Simulation summary

| formula | method | interfacial distance [Å] |
|---|---|---|
| Fe (110) deposited on ReO3 (110) (rhenium trioxide structure) | r2SCAN+rVV10 | 1.14 |